First-principles data

* Cs2NaSbF6 [Fm-3m, cubic], (100) facet: r2SCAN+rVV10 γ_surf 0.23 J m-2